Calculated properties

TiTeO4 in Cmmm was studied in PET-MAD-S 1.6+D3(BJ) (machine-learned potential), where its cell volume equals 144.6 Å³ and its number of formula units Z equals 2.
Within HSE06 hybrid DFT, Ga3VO7 in R3m is found to have a cell volume (hexagonal axes, Z = 3) of 394.1 Å³.
TiRhGe in P63/mmc was studied in GGA-PBEsol, where its volume of the conventional unit cell equals 86.10 Å³, its number of formula units Z equals 2 and its volume per atom equals 14.35 Å³.
SnNi₂LiF₉ in #66 was studied in PBE+U, where its volume of the unit cell equals 606.3 Å³, its number of atoms in the cell equals 52 and its volume per atom equals 11.66 Å³.
Within GGA-PBEsol, GeInSbS₄ in #119 is found to have a unit cell volume of 304.4 Å³ and a number of atoms in the cell of 14.
MoYB₃ in #63 was studied in GGA-PBE, where its unit-cell volume (Z = 4) equals 224.2 Å³ and its volume per atom equals 11.21 Å³.
Within GGA-PBEsol, Sc5Te2 in Cmcm is found to have a conventional cell volume (Z = 4) of 621.0 Å³.
Within WC, Cd2Pb2PAs3 in C2 is found to have a unit-cell volume of 466.5 Å³ and a number of atoms in the cell of 16.
MgScBi in P4/nmm was studied in GGA-PBEsol, where its volume of the unit cell (6 atoms) equals 149.1 Å³.
CdPbSeTe in #160 was studied in DFT-LDA, where its volume of the unit cell (hexagonal axes) equals 321.5 Å³, its number of formula units Z equals 3 and its volume per atom equals 26.79 Å³.
Within r2SCAN meta-GGA, MgRbI₂Br in #127 is found to have a volume of the unit cell (Z = 2) of 364.9 Å³.
Al₂Ni₆Zr₃ in #166 was studied in r2SCAN meta-GGA, where its unit-cell volume (hexagonal axes) equals 475.2 Å³, its number of atoms in the cell equals 33 and its volume per atom equals 14.40 Å³.
C₇H₇IN₂O₃ in #2 was studied in r2SCAN+rVV10, where its conventional cell volume equals 432.0 Å³, its number of atoms in the cell equals 40 and its volume per atom equals 10.80 Å³.
ZrNbGe₂As₂ in #99 was studied in OFR2, where its unit cell volume equals 105.9 Å³, its number of atoms in the cell equals 6 and its volume per atom equals 17.65 Å³.
Within GGA-PBE, Ni₂Fe₃ in #12 is found to have a volume of the conventional unit cell (10 atoms) of 114.7 Å³ and a volume per atom of 11.47 Å³.
Within DFT-LDA, CdNi in #62 is found to have a unit-cell volume of 110.3 Å³ and a number of formula units Z of 4.
Within PET-OMAD-S (machine-learned potential), Sb₄GaNAs₄ in #82 is found to have a unit cell volume of 473.2 Å³, a number of atoms in the cell of 20 and a volume per atom of 23.66 Å³.
AlWTi₂ in #123 was studied in DFT-LDA, where its unit cell volume equals 61.28 Å³ and its number of atoms in the cell equals 4.
ThCu₂Ba₂Se₅ in #12 was studied in r2SCAN+rVV10, where its unit cell volume (Z = 2) equals 525.8 Å³.
Ir₅Nb in #65 was studied in r2SCAN meta-GGA, where its volume of the unit cell equals 175.9 Å³, its number of atoms in the cell equals 12 and its volume per atom equals 14.66 Å³.
Within GGA-PBEsol, AlIn₄P₃As₂ in #44 is found to have a unit cell volume of 506.2 Å³ and a number of formula units Z of 2.
PdCoGeSi in #99 was studied in rev-vdW-DF2, where its unit-cell volume (Z = 1) equals 54.10 Å³.
BeP₂O₆ (beryllium polyphosphate) in #5 was studied in r2SCAN meta-GGA, where its cell volume V (18 atoms) equals 198.9 Å³.
VCsCl₆ in #15 was studied in GGA-PBE, where its unit cell volume (Z = 4) equals 1004 Å³ and its volume per atom equals 31.39 Å³.